Calculated properties

With r2SCAN, we obtain for the (100) surface plane of RuPSe (P2<sub>1</sub>/c, monoclinic) (Se termination above Ru) a mean in-plane tensile surface stress of 1.3 N/m.

With r2SCAN+rVV10, we obtain for the (010) surface plane of VO(S<sub>2</sub>O<sub>7</sub>)(SO<sub>4</sub>) (P-1, triclinic) (O termination above 4 O) a mean in-plane tensile surface stress of 0.4 N/m.

Calculations on the (100) surface plane of W<sub>6</sub>PCl<sub>17</sub> (C2, monoclinic) (Cl termination above 3 Cl) with r2SCAN+U+rVV10 yield a mean in-plane tensile surface stress of 0.0 N/m.

Calculations on the (01-12) surface plane of V<sub>5</sub>Al<sub>2</sub>C<sub>3</sub> (R-3m, rhombohedral) (Al termination above V, V, C and VC) with r2SCAN yield a mean in-plane tensile surface stress of 1.6 N/m.